DFT results

Formula & Space group & Case & Theory & Result \\
\hline
NiAs-type CoSb (11-20) & - & 5.7 Å thick film & PBEsol+DMFT & Sommerfeld coefficient γ 19.342 mJ/(mol K²) \\
Nb2CSb MAX phase & P63/mmc & - & PBEsol+DMFT & Sommerfeld coefficient γ 7.416 mJ/(mol K²) \\
Fe3PbGe2 & P6/mmm & - & PBEsol+DMFT & Sommerfeld coefficient γ 97.20 mJ/(mol K²) \\
ScPdZn2 & Fm-3m & - & r2SCAN meta-GGA & energy above hull (E_hull) 32 meV atom⁻¹; atomisation energy per atom 3.33 eV atom⁻¹; N(E_F) 0.37 per eV per atom; band-structure Sommerfeld coefficient γ_band 3.52 mJ/(mol K²); ρ_calc 7.58 g/cc \\